DFT results

r2SCAN meta-GGA gives ZrMnSn (#189) a volume of the conventional unit cell of 181.9 Å³ and a number of atoms in the cell of 9.
DFT (PBEsol) predicts that Ba2CeZrO6 (#123) has a cell volume V of 159.7 Å³ and a number of formula units Z of 1.
r2SCAN meta-GGA predicts that BeGa2Se4 (I-4) has a unit-cell volume of 313.6 Å³ and a number of atoms in the cell of 14.
rMS-RPBEl gives WAs (#109) a unit cell volume (8 atoms) of 128.9 Å³.
r2SCAN meta-GGA gives Cs2RbAg3As2 (R-3m) a volume of the unit cell (hexagonal axes, 24 atoms) of 788.0 Å³ and a volume per atom of 32.83 Å³.
r2SCAN meta-GGA predicts that MgSnS3 (#62) has a unit-cell volume of 411.1 Å³ and a number of atoms in the cell of 20.
mBEEF predicts that HfZrTi2Si4 (Pm) has a unit cell volume of 126.4 Å³ and a number of formula units Z of 1.
PBE+D3 gives HgSiO3 (#155) a volume of the unit cell (hexagonal axes) of 329.0 Å³ and a number of atoms in the cell of 30.
r²SCAN+D3(BJ) gives Cs2CdGeTe4 (#121) a unit cell volume (16 atoms) of 610.0 Å³.
r²SCAN+U gives NaFe2F6 (#1) a cell volume V of 224.3 Å³ and a number of atoms in the cell of 18.
PET-OMat-S (machine-learned potential) gives Ag2AuSn (#156) a volume of the unit cell (4 atoms) of 80.23 Å³.
MACE-MPA-0 (machine-learned potential) predicts that Cu5PS4Cl2 (Amm2) has a unit-cell volume of 416.2 Å³ and a number of atoms in the cell of 24.
r²SCAN+rVV10 gives Mg2Ti(CN2)N2 (#15) a unit cell volume (32 atoms) of 319.7 Å³.
r2SCAN meta-GGA gives vanadium pentoxide (#151) a volume of the unit cell of 315.8 Å³, a number of formula units Z of 3 and a volume per atom of 15.04 Å³.
DFT (PBEsol) predicts that MgY2CrB (#123) has a volume of the conventional unit cell of 105.3 Å³ and a number of formula units Z of 1.
DFT (PBEsol) predicts that BAl2N2As (#156) has a conventional cell volume of 140.3 Å³ and a number of atoms in the cell of 12.